Within DFT (r2SCAN), a random alloy of Co0.5Ni1.5MnSn (Fm-3m) is found to have an average sphere-integrated spin moment magnitude per Co atom of 1.52 μB, an average sphere-integrated spin moment magnitude per Ni atom of 0.37 μB and an average sphere-integrated spin moment magnitude per Mn atom of 3.76 μB.